First-principles data

zinc blende BP | rSCAN | cell volume (Z = 4) 93.09 Å³
InSbO₄ (space group P2/c) | DFT-r2SCAN | volume of the unit cell 145.0 Å³ | number of atoms in the cell 12 | volume per atom 12.08 Å³
ordered Ti₀.₅Hf₀.₅O₂ (space group Cmmm) | DFT-PBEsol | cell volume V 136.7 Å³ | number of atoms in the cell 12
La₂YGa intermetallic (space group P4/mmm) | DFT-HSE06 | unit-cell volume (4 atoms) 117.6 Å³ | volume per atom 29.40 Å³
CrFeIr₂ intermetallic (space group Pmmm) | DFT-PBEsol (remark: doubtful: it relaxed to a cell whose proportions differ from the given one's by over 8%) | volume of the unit cell (4 atoms) 50.71 Å³
YNi₂B₂C (space group I4/mmm) | DFT-PBEsol | volume of the conventional unit cell (12 atoms) 126.6 Å³
barium nitride Ba₃N (space group P6₃/mcm) | r2SCAN+rVV10 | unit-cell volume 357.4 Å³ | number of formula units Z 2 | volume per atom 44.67 Å³
Ga₆As₅N (space group P31m) | PET-MAD-S 1.6 (machine-learned potential) | volume of the unit cell (Z = 1) 245.2 Å³
Pt₂Co₃AgAl₆ intermetallic (space group P-3m1) | DFT-PBE | unit cell volume 161.7 Å³ | number of atoms in the cell 12 | volume per atom 13.47 Å³
Rb3NbO8 (space group I-42m) | DFT-r2SCAN | unit-cell volume 401.5 Å³ | number of atoms in the cell 24
RuPt intermetallic (space group R-3m) | DFT-PBEsol | conventional cell volume (hexagonal axes) 170.6 Å³ | number of atoms in the cell 12
yttrium rhodium antimonide Y₄RhSb (space group C2/c) | DFT-r2SCAN | unit cell volume (24 atoms) 665.3 Å³
tungsten titanium oxide WTi₃O₈ (space group Cmmm) | RPBE | unit cell volume (24 atoms) 267.4 Å³
ScRu2Be3 (space group P6/mmm) | DFT-PBE | unit cell volume (Z = 1) 76.74 Å³
bismuth magnesium rhodium oxide BiMg₂RhO₆ (space group R3) | DFT-r2SCAN | volume of the conventional unit cell (hexagonal axes, 30 atoms) 337.8 Å³
MgGeSb₂ (space group P3m1) | DFT-r2SCAN | volume of the unit cell 127.9 Å³ | number of formula units Z 1 | volume per atom 31.97 Å³
RhNiAgRu₃ intermetallic (space group Amm2) | DFT-r2SCAN | volume of the conventional unit cell 166.5 Å³ | number of formula units Z 2 | volume per atom 13.87 Å³
pyrite-type OsS₂ | DFT-r2SCAN | cell volume (Z = 4) 179.2 Å³
Ti2Ru4NiAl3 (space group P4mm) | DFT-r2SCAN | cell volume (Z = 1) 135.2 Å³ | volume per atom 13.52 Å³
VW₃Ir₄ intermetallic (space group Imm2) | DFT-PBEsol | cell volume (Z = 2) 233.7 Å³ | volume per atom 14.60 Å³
Cs2SO4 (space group Pnma) | optB88-vdW | volume of the unit cell 559.4 Å³ | number of formula units Z 4
barium bismuth arsenide Ba₃BiAs₄ (space group Immm) | r2SCAN+rVV10 | cell volume V 532.8 Å³ | number of formula units Z 2
Zr₂BN (space group Cmcm) | PET-OMat-S (machine-learned potential) | conventional cell volume (Z = 4) 207.0 Å³
titanium zirconium bismuth antimonide Ti₄Zr₄Bi₃Sb (space group Amm2) | PET-OMat-S (machine-learned potential) | unit-cell volume (24 atoms) 536.6 Å³
Sm₂Ti₂O₅S₂ (space group I4/mmm) | DFT-PBEsol | volume of the unit cell 330.0 Å³ | number of atoms in the cell 22
RbNaCaLu₄O₈ (space group P2/c) | DFT-r2SCAN | cell volume 473.4 Å³ | number of formula units Z 2
CdZnSSe (space group P3m1) | DFT-PBE | conventional cell volume 98.93 Å³ | number of formula units Z 1
lanthanum silver oxide LaAg₃O₄ (space group Pm-3n) | vdW-DF | unit cell volume 247.0 Å³ | number of atoms in the cell 16
Zr3C2 (space group R-3m) | SevenNet-l3i5 (machine-learned potential) | volume of the conventional unit cell (hexagonal axes, 15 atoms) 236.5 Å³ | volume per atom 15.77 Å³
ZrNiSi2 (space group Pmn21) | PET-OMAD-S (machine-learned potential) | conventional cell volume (Z = 2) 112.2 Å³ | volume per atom 14.03 Å³
chromium oxide Cr₂O₅ (space group C2/m) | r2SCAN+U | volume of the unit cell 630.0 Å³ | number of atoms in the cell 42 | volume per atom 15.00 Å³
lead molybdenum fluoride PbMoF₆ (space group I4/m) | MACE-MPA-0 (machine-learned potential) (remark: doubtful) | cell volume (16 atoms) 367.5 Å³ | volume per atom 22.97 Å³